[r2SCAN] La2Ag2In (Cmmm): imaginary dielectric function ε_2 (interband only) at 3 eV = 7.5, imaginary dielectric function ε_2 (interband only) at 5 eV = 6.8
[r2SCAN] SrCuAl (C2/m): imaginary dielectric function ε_2 (interband only) at 3 eV = 5.3, imaginary dielectric function ε_2 (interband only) at 5 eV = 4.1
[r2SCAN] Ca3Zn2Ga9 (Immm): imaginary dielectric function ε_2 (interband only) at 3 eV = 18, imaginary dielectric function ε_2 (interband only) at 5 eV = 5.3
[r2SCAN] HfRhSi2 (Cmcm): imaginary dielectric function ε_2 (interband only) at 0.5 eV = 61, imaginary dielectric function ε_2 (interband only) at 0.75 eV = 38, imaginary dielectric function ε_2 (interband only) at 1 eV = 24, imaginary dielectric function ε_2 (interband only) at 1.25 eV = 25, imaginary dielectric function ε_2 (interband only) at 1.5 eV = 22, imaginary dielectric function ε_2 (interband only) at 2 eV = 16